Measured properties

C60 (rhombohedral polymerised C60 (Rh-C60), R-3m, hexagonal axes, 180 atoms per cell) | measured | unit cell volume 1792 Å³
VB2 (C32, P6/mmm, 3 atoms per cell) | measured | unit cell volume 24.09 Å³
B6O (rhombohedral, R-3m, 42 atoms per cell, hexagonal axes) | measured | unit cell volume 307.4 Å³
Sr10(VO4)6F2 (apatite, P63/m, 42 atoms per cell) | measured | unit cell volume 644.7 Å³